We ran r²SCAN on the (112̄2) trigonal Cr₅Te₆ surface (P3̄1m) and found that its work function φ is 4.67 eV. When Ag₃Sb on a cadmium telluride (001) substrate is calculated with r²SCAN, the interfacial energy is 0.44 J m⁻². When Br substituting for Se in KCuSe (P63/mmc) (1 in 8) is calculated with HLE16, the computed HOMO-LUMO energy gap ΔEHL is 0.000 eV. When orthorhombic Ni₈Sr₂P (Amm2) is calculated with r²SCAN, the 3d-projected electron count per Ni site in the occupied bands is 8.9, the EF-referenced center of mass of the occupied Ni 3d partial DOS is -1.79 eV, the 3p-projected electron count per P site in the occupied bands is 4.0 and the EF-referenced center of mass of the occupied P 3p partial DOS is -4.63 eV. When Ca4Te3I2 (C2/m) is calculated with r2SCAN+rVV10, the 5s-projected electron count per Te site in the occupied bands is 1.8, the band center ε_5s − E_VBM of occupied Te states is -9.67 eV, the 5p-projected electron count per Te site in the occupied bands is 5.4, the band center ε_5p − E_VBM of occupied Te states is -1.17 eV, the 5p-projected electron count per I site in the occupied bands is 5.7 and the band center ε_5p − E_VBM of occupied I states is -2.56 eV. When α-thallium metal is calculated with r²SCAN, the unscreened free-electron (Drude) plasma energy is 7.53 eV, the smallest principal Drude plasma energy ħω_p is 7.00 eV, the lowest plasmon excitation energy is 9.81 eV, the plasmonic figure of merit −ε′/ε″ at 633 nm is 1.1, the opaque-surface solar absorptance α_sol is 21 % and the VLT (10 nm film) is 17 %. When tetragonal PtCaBa₃ (P4₁) is calculated with r²SCAN, the average Ba Bader charge is 0.80 e, the average Ca Bader charge is -0.15 e and the average Pt Bader charge is -2.24 e. We ran r2SCAN+rVV10 on a-SnO₂-ZnO (34 mol% ZnO, balance SnO₂) (remark: a learned potential made the glass; this method failed its lab check; its conductivities tend to be low) and found that its Allen-Feldman thermal conductivity at 100 K is 0.451 W/(m K), its Allen-Feldman thermal conductivity at 150 K is 0.599 W/(m K), its Allen-Feldman thermal conductivity at 200 K is 0.702 W/(m K), its Allen-Feldman thermal conductivity at 250 K is 0.773 W/(m K), its Allen-Feldman thermal conductivity at 400 K is 0.884 W/(m K) and its Allen-Feldman thermal conductivity at 500 K is 0.917 W/(m K). We ran r²SCAN on monoclinic BiInSe₂ (C2/m) and found that its cell length a is 17.55 Å, its unit-cell edge length b is 4.138 Å, its lattice parameter c is 6.808 Å, its mass density is 6.474 g/cm^3, its average nearest-neighbor distance ⟨dNN⟩ is 2.755 Å and its β angle of the conventional unit cell is 91.75 degrees. We ran r²SCAN on monoclinic Ca₂Rb₂Si₃O₉ (Pc) and found that its elastic constant C44 is 32.9 GPa, its elastic constant C55 is 29.9 GPa, its elastic constant C66 is 29.3 GPa, its elastic constant C15 is 0.4 GPa, its elastic constant C25 is -8.1 GPa and its elastic constant C35 is -5.9 GPa. When CdSnZn2Te4 (I-4) is calculated with r²SCAN, the V/N is 34.0 Å^3/atom. We ran HSE on tetragonal B₄CO₄ (I4̄) and found that its computed band gap Eg is 7.04 eV. We ran r2SCAN shifted to the HSE06 gap on rhombohedral NpK₆O₆ (R3̄) and found that its ordinary refractive index at 589 nm is 1.75 and its refractive index along the c axis at 589 nm is 1.76. We ran r²SCAN on hexagonal CuNi₃ (P6₃/mmc) and found that its mean imaginary dielectric constant ε₂ due to interband transitions at wavelengths of 800 to 2500 nm is 48. We ran r2SCAN+U on the (10-2) surface of CoB2S4O16 (P21/c) (ending in half a plane of O over half a plane of O and S) and found that its tensile surface stress τ averaged over in-plane directions is 0.4 N/m. We ran r²SCAN on tetragonal CrMo₅V₄ (P4/mmm) and found that its Mo–Cr nearest-neighbor distance is 2.61 Å and its V–Mo nearest-neighbor distance is 2.63 Å.